amorphous In–Sn–Zn–Zr–O (13.4 at.% In, 11.4 at.% Sn, 11.4 at.% Zn, 3.1 at.% Zr and 60.6 at.% O) by r2SCAN+rVV10 (remark: a learned potential made the glass) => vibrational entropy at 300 K 2.60 k_B per atom, zero-point energy per atom 62.6 meV atom⁻¹
Sc2Pd2Al (C2/c) by r2SCAN meta-GGA => E above hull 55 meV atom⁻¹, E_coh 4.81 eV per atom, density of states at the Fermi level 0.59 per eV per atom, unenhanced Sommerfeld coefficient γ 7.00 mJ/(mol K²), density 6.02 g cm⁻³
Ag4Zn5Ga (No. 123) by r2SCAN meta-GGA => E above hull 57 meV atom⁻¹, E_coh 2.16 eV per atom, density of states at the Fermi level 0.28 per eV per atom, unenhanced Sommerfeld coefficient γ 6.6 mJ/(mol K²), density 8.77 g cm⁻³
CaLaSi2 (Pmc21) by r2SCAN meta-GGA => E above hull 37 meV atom⁻¹, E_coh 4.53 eV per atom, density of states at the Fermi level 0.58 per eV per atom, unenhanced Sommerfeld coefficient γ 5.48 mJ/(mol K²), density 3.94 g cm⁻³
AgSe5 (No. 9) by r2SCAN+rVV10 => E above hull 138 meV atom⁻¹, E_coh 2.69 eV per atom, density of states at the Fermi level 0.37 per eV per atom, unenhanced Sommerfeld coefficient γ 5.28 mJ/(mol K²), density 5.01 g cm⁻³
YPd6O8 (No. 225) by r2SCAN meta-GGA => E above hull 12 meV atom⁻¹, E_coh 4.57 eV per atom, density of states at the Fermi level 0.63 per eV per atom, unenhanced Sommerfeld coefficient γ 22.4 mJ/(mol K²), density 6.44 g cm⁻³
face-centered cubic Ir by Eliashberg theory (on r2SCAN's linear response, with PBEsol's spin-orbit correction) => Sommerfeld constant from r2SCAN with any spin-orbit coupling correction included 2.93 mJ/(mol K²), superconducting transition temperature from anisotropic Eliashberg theory in r2SCAN, including any correction for spin-orbit coupling 0.7 K, λ_e-ph 0.43, T_c from the isotropic Eliashberg equations using r2SCAN with any SOC correction applied 0.6 K, intrinsic London penetration depth from r²SCAN, with any correction for spin-orbit coupling 23 nm, r2SCAN superconducting coherence length in the clean limit, including any spin-orbit correction 1302 nm; vs measured: Sommerfeld coefficient 3.1 mJ/(mol K²) (fcc), electron–phonon coupling constant 0.34 (by McMillan's formula, from Tc and Debye temperature with mu* = 0.13)
AgCuZnSiTe4 (No. 82) by r2SCAN+rVV10 => vibrational entropy S_vib at T = 50 K 59.2 J/(mol K), vibrational entropy S_vib at T = 100 K 138.4 J/(mol K), vibrational entropy S_vib at T = 200 K 252.0 J/(mol K), vibrational entropy S_vib at T = 298 K 326.4 J/(mol K), vibrational entropy S_vib at T = 600 K 461.6 J/(mol K), vibrational entropy S_vib at T = 1000 K 563.2 J/(mol K)
Ba6Te5Se (No. 12) by r2SCAN+rVV10 => C_v(50 K) 187 J/(mol K), C_v(100 K) 263 J/(mol K), C_v(200 K) 289 J/(mol K), C_v(298 K) 295 J/(mol K), C_v(600 K) 299 J/(mol K), C_v(1000 K) 299 J/(mol K)
Ba2IrPtGe (P4/nmm) by r2SCAN meta-GGA => E above hull 28 meV atom⁻¹, E_coh 4.88 eV per atom, density of states at the Fermi level 0.29 per eV per atom, unenhanced Sommerfeld coefficient γ 3.40 mJ/(mol K²), density 8.49 g cm⁻³, formation energy with SOC -0.688 eV per atom
C15 NaPt2 (Fd-3m) by r2SCAN meta-GGA => E above hull 0.0 meV atom⁻¹, E_coh 4.58 eV per atom, density of states at the Fermi level 0.35 per eV per atom, unenhanced Sommerfeld coefficient γ 2.46 mJ/(mol K²), density 12.98 g cm⁻³, formation energy with SOC -0.402 eV per atom
Zr2CoAl3 (No. 166) by r2SCAN meta-GGA => E above hull 16 meV atom⁻¹, E_coh 5.03 eV per atom, density of states at the Fermi level 0.54 per eV per atom, unenhanced Sommerfeld coefficient γ 7.68 mJ/(mol K²), density 5.34 g cm⁻³
Ti3MoCo2Si2Ge (No. 44) by PBEsol+DMFT => electronic heat capacity coefficient 17.271 mJ/(mol K²)
CaRhAl4Si2 (No. 123) by r2SCAN meta-GGA => E above hull 0.0 meV atom⁻¹, E_coh 4.47 eV per atom, density of states at the Fermi level 0.16 per eV per atom, unenhanced Sommerfeld coefficient γ 3.12 mJ/(mol K²), density 3.59 g cm⁻³
paramontroseite VO2 by r2SCAN+U => C_v(50 K) 4.2 J/(mol K), C_v(100 K) 16.5 J/(mol K), C_v(200 K) 40.2 J/(mol K), C_v(298 K) 54.0 J/(mol K), C_v(600 K) 68.4 J/(mol K), C_v(1000 K) 72.3 J/(mol K); vs measured: VO2 (P21/c): heat capacity 14.2 cal/(mol K) (298 K)
BaTiP2 (No. 166), lattice fixed to that of BaZrP2 by PBEsol+DMFT => electronic heat capacity coefficient 2.072 mJ/(mol K²)
KNaPrNbO5 (No. 129) by r2SCAN meta-GGA => vibrational entropy S_vib at T = 50 K 18.9 J/(mol K), vibrational entropy S_vib at T = 100 K 62.1 J/(mol K), vibrational entropy S_vib at T = 200 K 146.7 J/(mol K), vibrational entropy S_vib at T = 298 K 213.3 J/(mol K), vibrational entropy S_vib at T = 600 K 352.8 J/(mol K), vibrational entropy S_vib at T = 1000 K 462.6 J/(mol K)
CrCoGaC (No. 164) by r2SCAN meta-GGA => E above hull 105 meV atom⁻¹, E_coh 4.66 eV per atom, density of states at the Fermi level 0.44 per eV per atom, unenhanced Sommerfeld coefficient γ 4.12 mJ/(mol K²), density 7.43 g cm⁻³
Ru3Cu (No. 47) by PBEsol+DMFT => electronic heat capacity coefficient 13.392 mJ/(mol K²)
CaCd2As2 (P-3m1) by PET-OMAD-S (machine-learned potential) => lowest Γ-point phonon frequency excluding acoustic modes (imaginary reported as negative) 64.95 cm^-1, average linear CTE at 300 K 15.41 ppm/°C, α_⊥c(300 K) 12.13 ppm/°C, c-axis coefficient of thermal expansion (CTE) at 300 K 21.96 ppm/°C, Grüneisen constant γ at 300 K 1.426, heat capacity at 300 K under constant pressure 122.80 J/(mol K)
ZrSc2Al9 (No. 164) by DFT (PBEsol) => average linear CTE at 300 K 11.86 ppm/°C, Grüneisen constant γ at 300 K 1.581, heat capacity at 300 K under constant pressure 273.5 J/(mol K), standard entropy at 298.15 K 283.4 J/(mol K)
La5Y3Sb8 (No. 166) by r2SCAN+rVV10 => E above hull 12 meV atom⁻¹, E_coh 5.00 eV per atom, density of states at the Fermi level 0.09 per eV per atom, unenhanced Sommerfeld coefficient γ 3.5 mJ/(mol K²), density 6.12 g cm⁻³, formation energy with SOC -1.469 eV per atom
CaCuGe2 (No. 63) by r2SCAN meta-GGA => E above hull 21 meV atom⁻¹, E_coh 3.88 eV per atom, density of states at the Fermi level 0.27 per eV per atom, unenhanced Sommerfeld coefficient γ 2.56 mJ/(mol K²), density 5.42 g cm⁻³
CdSiAs2 (No. 115) by DFT (PBEsol) => lowest Γ-point phonon frequency excluding acoustic modes (imaginary reported as negative) 43.94 cm^-1, average linear CTE at 300 K 5.114 ppm/°C, Grüneisen constant γ at 300 K 0.622, heat capacity at 300 K under constant pressure 92.56 J/(mol K), standard entropy at 298.15 K 139.72 J/(mol K); vs measured: CdSiAs2 (I-42d): standard entropy 150.8 J/(mol K)
Ti5AgSn3 (P63/mcm) by r2SCAN meta-GGA => E above hull 19 meV atom⁻¹, E_coh 4.33 eV per atom, density of states at the Fermi level 0.62 per eV per atom, unenhanced Sommerfeld coefficient γ 13.14 mJ/(mol K²), density 7.01 g cm⁻³, formation energy with SOC -0.326 eV per atom
Y3Pd2Al (No. 123) by PBEsol+DMFT => electronic heat capacity coefficient 8.814 mJ/(mol K²)
NiAuGa (No. 63) by r2SCAN meta-GGA => E above hull 46 meV atom⁻¹, E_coh 3.86 eV per atom, density of states at the Fermi level 0.40 per eV per atom, unenhanced Sommerfeld coefficient γ 2.85 mJ/(mol K²), density 12.38 g cm⁻³, formation energy with SOC -0.227 eV per atom
TiTaS2Te2 (No. 156) by PBEsol+DMFT => electronic heat capacity coefficient 10.218 mJ/(mol K²)
hcp Ca (P63/mmc) by r2SCAN meta-GGA => average linear CTE at 300 K 17.87 ppm/°C, Grüneisen constant γ at 300 K 0.985, heat capacity at 300 K under constant pressure 25.54 J/(mol K), standard entropy at 298.15 K 42.64 J/(mol K); vs measured: Ca (Fm-3m): linear thermal expansion coefficient 22.3 10⁻⁶/K (273 to 673 K), Grüneisen parameter 1.1, heat capacity 25.2 J/(mol K) (273 to 373 K, mean over range); Ca (α, Fm-3m): standard entropy 9.9 cal/(mol K) (298 K)
TiNbW2N4 (No. 38) by PBEsol+DMFT => electronic heat capacity coefficient 5.968 mJ/(mol K²)
Sn4FeAl2O (P-3m1) by PBEsol+DMFT => electronic heat capacity coefficient 26.520 mJ/(mol K²)
delta-Sb2Te by r2SCAN+rVV10 => mean atomic volume V_at (T = 300 K) 32.23 Å^3/atom, ρ(300 K) 6.37 g cm⁻³, static bulk modulus 32 GPa, bulk modulus B at 0 K 31 GPa, bulk modulus B at 300 K 27 GPa, C_p(300 K) 74.7 J/(mol K)